crystal, symmetry, theory, vibrational entropy S_vib at T = 50 K [J/(mol K)], vibrational entropy S_vib at T = 100 K [J/(mol K)], vibrational entropy S_vib at T = 200 K [J/(mol K)], vibrational entropy S_vib at T = 298 K [J/(mol K)], vibrational entropy S_vib at T = 600 K [J/(mol K)], vibrational entropy S_vib at T = 1000 K [J/(mol K)], lab value
Ba3Al2Sn2, #71, r2SCAN, 55.3, 135.1, 239.4, 305.2, 424.9, 513.1, -
MgMn(CO3)2, R-3, r2SCAN+U, 5, 30, 92, 147, 273, 384, -
CdAl4P4Se, #160, r2SCAN, 25, 74, 172, 250, 410, 534, -
SrSnSiO5, #15, r2SCAN, 12.0, 38.4, 97.6, 148.0, 261.6, 357.6, -
Sc5GeTe4, #87, r2SCAN, 45, 136, 277, 370, 540, 667, -
Ca2H3Br, #164, r2SCAN, 12.0, 40.2, 85.8, 120.0, 197.4, 265.2, -
Mg3MnNi2, Fd-3m, r2SCAN, 7.8, 42.0, 114.0, 166.8, 266.4, 342.0, -
SrCuInTe3, #11, r2SCAN+rVV10, 49.8, 122.4, 216.0, 274.2, 377.4, 453.6, -
LaBiO3, Pnma, r2SCAN, 18.5, 50.0, 104.5, 145.0, 226.0, 288.0, -
Mg(NO3)2 (magnesium dinitrate), #205, r2SCAN, 12.6, 45.9, 108.9, 158.4, 269.1, 369.0, standard entropy = 164 J/(mol K) (298 K)
SrFeAlO4, #82, r2SCAN+U, 18.9, 48.3, 105.7, 152.6, 255.5, 339.5, -
SrCa2S3, #164, r2SCAN, 11.4, 50.4, 126.0, 180.0, 280.2, 355.8, -
BaSrLaBiO6, Pc, r2SCAN, 28, 84, 187, 266, 425, 549, -
ZnIrAsO6, #163, r2SCAN, 9.9, 38.7, 102.6, 160.2, 292.5, 400.5, -
Na2Er2O(BO3)2, P21/c, r2SCAN, 16, 64, 165, 248, 429, 581, -
NaZnHP2O7, #2, r2SCAN, 13, 53, 132, 199, 352, 486, -